First-principles data

amorphous Ge33.33O66.67, Ti on the Ge site (Ti_Ge)
functional: HSE06 hybrid DFT
remark: this method missed its lab check; a learned potential made the glass
std. dev. over sites, vertical level vs. VBM, +1 → 0: 0.56 eV
std. dev. over sites, vertical level vs. VBM, -1 → 0: 0.36 eV

amorphous Si3N4, interstitial Au
functional: HSE06 hybrid DFT
remark: this method missed its lab check in oxides; a learned potential made the glass
std. dev. over sites, vertical level vs. VBM, +2 → +1: 0.43 eV
std. dev. over sites, vertical level vs. VBM, 0 → +1: 0.64 eV
std. dev. over sites, vertical level vs. VBM, 0 → -1: 0.65 eV
std. dev. over sites, vertical level vs. VBM, -1 → 0: 0.45 eV

amorphous Al18.18O63.64Zr18.18, As on the Al site (As_Al)
functional: HSE06 hybrid DFT
remark: this method missed its lab check; a learned potential made the glass
std. dev. over sites, vertical level vs. VBM, +1 → +2: 0.45 eV
std. dev. over sites, vertical level vs. VBM, +1 → 0: 0.41 eV
std. dev. over sites, vertical level vs. VBM, 0 → +1: 0.27 eV
std. dev. over sites, vertical level vs. VBM, -1 → 0: 0.48 eV

amorphous Ga40O60, I on the O site (I_O)
functional: HSE06 hybrid DFT
remark: this method missed its lab check; a learned potential made the glass; only 2 of 6 sites gave a value
std. dev. over sites, vertical level vs. VBM, 0 → +1: 0.09 eV